{"formula": "Ta2Ru", "sg": "#139", "case": "wavelength: 633, thickness: 10", "xc": "DFT-PBEsol", "yellowness b*": -3, "chroma C*": 4, "share of sunlight that a flat surface absorbs [%]": 37, "transmittance of daylight through a film 10 nm thick [%]": 14, "width of the hyperbolic range of photon energy [eV]": 0.00, "contrast of the reflectance between polarisations at 633 nm [points]": 8}